First-principles data

According to r2SCAN0, D03 Fe3Ga (Fm-3m) has a unit cell volume (16 atoms) of 205.0 Å³.

According to MACE-MPA-0 (machine-learned potential), WMoN (I-4m2) has a unit-cell volume of 146.3 Å³ and a number of atoms in the cell of 12.